Calculated properties

## ZrPt2Zn2 [P21/m]
DFT (r2SCAN) results
unit cell volume: 158.4 Å³
number of atoms in the cell: 10
volume per atom: 15.84 Å³